Calculated properties

Compound; Space group; Theory; Result
HfZr3Ge4Sb4; I4mm, #107; r2SCAN+SOC; unit-cell volume (24 atoms) 505.6 Å³
PbHgSe2; R-3m, #166; r²SCAN; "unit cell volume (hexagonal axes) 317.5 Å³; number of atoms in the cell 12"